According to DFT-r2SCAN, the (100) surface of KNbO3 in Amm2 (ending in half a plane of KO over NbO2) has an outward shift δz of outer K atoms with respect to mid-slab of 0.17 angstrom and an outward shift δz of outer O atoms with respect to mid-slab of 0.09 angstrom. According to DFT-r2SCAN, the (1 0 0) surface of beta-platinum dioxide (outermost layer O, subsurface Pt) has an outward shift δz of outer O atoms with respect to mid-slab of 0.03 angstrom. At the DFT-r2SCAN level, the (1 1 1) surface of AuCu3-type ThIn3 (outermost layer ThIn3, subsurface ThIn3) shows an outward shift δz of outer Th atoms with respect to mid-slab of -0.18 angstrom and an outward shift δz of outer In atoms with respect to mid-slab of 0.13 angstrom. According to DFT-r2SCAN, the (100) surface of Sc6CN2 in C2/m (ending in ScN over Sc) has an outward shift δz of outer N atoms with respect to mid-slab of -0.07 angstrom and an outward shift δz of outer Sc atoms with respect to mid-slab of -0.08 angstrom. At the DFT-r2SCAN level, the (01-12) surface of LaSc(PO4)2 in P-3m1 (outermost layer 2 O, subsurface O) shows an outward shift δz of outer O atoms with respect to mid-slab of 0.07 angstrom. According to DFT-r2SCAN, the (1 0 0) surface of Nb5Mn3 in P4/mmm (outermost layer a half layer of Nb2Mn2, subsurface Nb3Mn) has an outward shift δz of outer Nb atoms with respect to mid-slab of -0.20 angstrom and an outward shift δz of outer Mn atoms with respect to mid-slab of -0.37 angstrom. According to DFT-r2SCAN, the (100) surface of Ca4InO5 in I4/m (ending in half a plane of InO over CaO) has an outward shift δz of outer In atoms with respect to mid-slab of 0.38 angstrom and an outward shift δz of outer O atoms with respect to mid-slab of -0.32 angstrom. At the DFT-r2SCAN level, the (01-12) surface of Ba4Mn3ScO12 in R-3m (ending in BaO over Ba) shows an outward shift δz of outer Ba atoms with respect to mid-slab of -0.20 angstrom and an outward shift δz of outer O atoms with respect to mid-slab of -0.17 angstrom. At the DFT-r2SCAN level, the (1 1 1) surface of Ir2MnGa in Fm-3m (outermost layer a half layer of Ga, subsurface Ir) shows an outward shift δz of outer Ga atoms with respect to mid-slab of -0.19 angstrom. According to DFT-r2SCAN, the (0 0 1) surface of scandium vanadate in Cmcm (outermost layer a half layer of Sc, subsurface O) has an outward shift δz of outer Sc atoms with respect to mid-slab of -0.36 angstrom. At the DFT-r2SCAN level, the (100) surface of MgNi2Sn2 in Pmmn (ending in MgNi2Sn2 over MgNi2Sn2) shows an outward shift δz of outer Mg atoms with respect to mid-slab of 0.12 angstrom, an outward shift δz of outer Ni atoms with respect to mid-slab of -0.17 angstrom and an outward shift δz of outer Sn atoms with respect to mid-slab of 0.12 angstrom. At the r²SCAN+U level, the (1 1 0) surface of Ce2NCl3 in Ibam (outermost layer a half layer of Cl, subsurface Cl) shows an outward shift δz of outer Cl atoms with respect to mid-slab of -0.19 angstrom.